Crystal, Space group, System, Method, Remark, Result
cubic Cu2O, "Pn-3m, #224", Cl–Na defect pair (Cl_O–Na_Cu), HSE06 hybrid DFT, shallow levels aren't counted, highest thermodynamically stable charge state 1 e
diamond cubic Si, "Fd-3m, #227", Pt–C defect pair (Pt_Si–C_i), HSE06 hybrid DFT, Pt_Si–C_i can rearrange into a lower defect; shallow levels aren't counted, highest thermodynamically stable charge state 1 e; most negative thermodynamically stable charge state -1 e
cubic GaP, -, Cd–Cd defect pair (Cd_Ga–Cd_Ga), HSE06 hybrid DFT, shallow levels aren't counted, highest thermodynamically stable charge state -1 e; most negative thermodynamically stable charge state -2 e
anatase (TiO2), -, Al atom occupying a Ti lattice site, HSE06 hybrid DFT, the host may rearrange around Al_Ti(+1); shallow levels aren't counted, highest thermodynamically stable charge state 1 e
bixbyite In2O3, -, Ti–vacancy defect pair (Ti_In–Va_In), HSE06 hybrid DFT, the host may rearrange around Ti_In–v_In(+2); shallow levels aren't counted, highest thermodynamically stable charge state 2 e
cubic ZnTe, "F-43m, #216", Cl–vacancy defect pair (Cl_Te–Va_Te), HSE06 hybrid DFT, shallow levels aren't counted, highest thermodynamically stable charge state 3 e
wurtzite GaN, "P63mc, #186", Cd–Li defect pair (Cd_Ga–Li_Ga), HSE06 hybrid DFT, the host may rearrange around Cd_Ga–Li_Ga(+1); shallow levels aren't counted, highest thermodynamically stable charge state 1 e
zinc-blende GaAs, "F-43m, #216", S–vacancy defect pair (S_As–Va_As), HSE06 hybrid DFT, S_As–v_As can rearrange into a lower defect; shallow levels aren't counted, highest thermodynamically stable charge state 2 e
Ge-I, -, As–C defect pair (As_Ge–C_Ge), HSE06 hybrid DFT, shallow levels aren't counted, highest thermodynamically stable charge state 1 e; most negative thermodynamically stable charge state -1 e
monoclinic ZrO2, P21/c, Cl on O's site next to Hf on Zr's site, HSE06 hybrid DFT, Cl_O–Hf_Zr(+3) has rearranged away from the named sites; the host may rearrange around Cl_O–Hf_Zr(+3); shallow levels aren't counted, highest thermodynamically stable charge state 3 e
beta-Ga2O3, "C2/m, #12", Ti–O defect pair (Ti_Ga–O_i), HSE06 hybrid DFT, shallow levels aren't counted, highest thermodynamically stable charge state 2 e; most negative thermodynamically stable charge state -1 e
zinc-blende Si0.5Ge0.5, "F-43m, #216", "P–P defect pair (P_Ge–P_Si), an ordered alloy", HSE06 hybrid DFT, P_Ge–P_Si(+2) can rearrange into a lower defect; P_Ge–P_Si can rearrange into a lower defect; shallow levels aren't counted, highest thermodynamically stable charge state 2 e